Crystal, Symmetry, System, Theory, Result
CrP2O7, No. 4, start: HSE06, spin-polarised G₀W₀@HSE06, separation between the conduction band edge and the lowest unoccupied d level in G₀W₀ starting from HSE06 0.00 eV
intermetallic IrCu3, No. 25, -, optB88-vdW, volume 12.8 Å^3/atom